Calculated properties

We ran HSE06+D3 on Laves phase CsBi2 and found that its enthalpy of formation is -0.4 eV atom⁻¹. When Ca2TlIO6 [R3] is calculated with DFT (r2SCAN), the enthalpy of formation is -1.7 eV atom⁻¹. When Cr6IrRh [Pm-3, no. 200] is calculated with PET-OMat-S (machine-learned potential), the enthalpy of formation is 0.0 eV atom⁻¹. When SnSb2Se3S [Pnma, no. 62] is calculated with r2SCAN+rVV10, the enthalpy of formation is -0.3 eV atom⁻¹. We ran DFT (r2SCAN) on BaPbLu4O8 [Amm2] and found that its enthalpy of formation is -3.3 eV atom⁻¹. We ran PET-OMat-S (machine-learned potential) on MgPd2In [Fm-3m, no. 225] and found that its enthalpy of formation is -0.7 eV atom⁻¹. We ran DFT (r2SCAN) on ScAlF6 [Fm-3m, no. 225] and found that its enthalpy of formation is -4.1 eV atom⁻¹. We ran DFT (r2SCAN) on Y12Cu5In [Immm, no. 71] and found that its enthalpy of formation is -0.2 eV atom⁻¹. When Cd3ZnS2Se2 [P3m1] is calculated with MACE-MPA-0 (machine-learned potential), the enthalpy of formation is -0.6 eV atom⁻¹. When Mn2FeGe3 [Cmmm, no. 65] is calculated with PET-OMat-S (machine-learned potential), the enthalpy of formation is -0.2 eV atom⁻¹. We ran DFT (LDA) on RuRh [P-6m2, no. 187] and found that its enthalpy of formation is 0.0 eV atom⁻¹. We ran PET-OMAD-S (machine-learned potential) on Zr3C2N [I4/mmm] and found that its enthalpy of formation is -1.3 eV atom⁻¹. When TaSbSe4 [C2/m, no. 12] is calculated with r2SCAN+rVV10, the enthalpy of formation is -0.6 eV atom⁻¹. We ran DFT (r2SCAN) on hexagonal YPO4 [P6222, no. 180] and found that its enthalpy of formation is -3.3 eV atom⁻¹. We ran DFT (r2SCAN) on Sc3Ni8Al [R3m, no. 160] and found that its enthalpy of formation is -0.5 eV atom⁻¹. When MgNb2N4 [P-3m1, no. 164] is calculated with DFT (r2SCAN), the enthalpy of formation is -1.0 eV atom⁻¹. When In3Ga2P4As [Imm2, no. 44] is calculated with DFT (LDA) (remark: doubtful: it includes the strain energy of another functional's geometry), the enthalpy of formation is -0.2 eV atom⁻¹. When SrIn2 [P6/mmm, no. 191] is calculated with DFT (LDA), the enthalpy of formation is -0.5 eV atom⁻¹. We ran DFT (r2SCAN) on A15 Zr3Au and found that its enthalpy of formation is -0.4 eV atom⁻¹. When NbNi2Cu [Pmmn, no. 59] is calculated with DFT (r2SCAN), the enthalpy of formation is -0.2 eV atom⁻¹. We ran DFT (r2SCAN) on Y3Zn4Al2 [C2/m, no. 12] and found that its enthalpy of formation is -0.5 eV atom⁻¹. We ran r2SCAN+D4+SOC on Cs2ZnF4 [I4/mmm] and found that its enthalpy of formation is -2.9 eV atom⁻¹. When MgZn2O3 [I4/mmm, no. 139] is calculated with DFT (r2SCAN), the enthalpy of formation is -2.0 eV atom⁻¹. We ran r2SCAN+rVV10 on RuIrTeO6 [P21/c, no. 14] and found that its enthalpy of formation is -1.1 eV atom⁻¹. We ran WC on CsRbK2I4 [P2/m] and found that its enthalpy of formation is -1.9 eV atom⁻¹. We ran r2SCAN+D3(BJ) on LuScCCl2 [P2/m, no. 10] and found that its enthalpy of formation is -1.9 eV atom⁻¹. When monoclinic CrCl3 is calculated with hybrid DFT (HSE06), the enthalpy of formation is -1.4 eV atom⁻¹. Experimentally, it has a formation enthalpy of -570.3 kJ/mol (monoclinic, 298 K). When a randomly substituted solid solution of Cu2CdSi0.125Ge0.875S4 [Pmn21, no. 31] is calculated with DFT (r2SCAN), the enthalpy of formation is -0.5 eV atom⁻¹. When Ti3Co2Cu [P4/mmm, no. 123] is calculated with DFT (r2SCAN), the enthalpy of formation is -0.3 eV atom⁻¹. When CuPN2 [I-42d, no. 122] is calculated with HSE06+D3, the enthalpy of formation is -0.3 eV atom⁻¹. When NbPd12Au3 [P4/mmm, no. 123] is calculated with DFT (r2SCAN), the enthalpy of formation is -0.2 eV atom⁻¹. We ran r2SCAN+rVV10 on InCr3VTe8 [R3m] and found that its enthalpy of formation is -0.4 eV atom⁻¹.